Computed values

According to SCAN+rVV10, Fe$_2$BC$_3$ in Fmm2 (remark: another spin order may be lower) has a magnetic moment of 4.68 μB/formula unit.